tetragonal CdCs2Cl2F2 (I4/mmm) was studied in r2SCAN+rVV10, where its cell volume V equals 359.1 Å³, its number of atoms in the cell equals 14 and its volume per atom equals 25.65 Å³.
cubic PdCr3 (Pm-3n) was studied in GGA-PBEsol, where its cell volume V equals 97.49 Å³ and its number of formula units Z equals 2.
Within r2SCAN+D3(BJ), monoclinic Nb2Te9 (C2/c) is found to have a cell volume V (Z = 4) of 1433 Å³.
Within r2SCAN+D3(BJ), monoclinic ordered Sc2Se1.5Te0.75S0.75 (P2/m) is found to have a cell volume V (20 atoms) of 502.2 Å³.
Within r2SCAN+rVV10, tetragonal Rb2BrF (P4/nmm) is found to have a cell volume V (Z = 2) of 252.9 Å³ and a volume per atom of 31.61 Å³.
4H-germanium (P6_3/mmc) was studied in MACE-MPA-0 (machine-learned potential), where its cell volume V equals 188.0 Å³ and its number of atoms in the cell equals 8.
Within DFT-LDA, Cs3KAuCl3 (P4/mmm) is found to have a cell volume V (Z = 1) of 295.5 Å³.
Within r²SCAN, tetragonal PtNi3Y4 (P4/mmm) is found to have a cell volume V (Z = 1) of 157.6 Å³.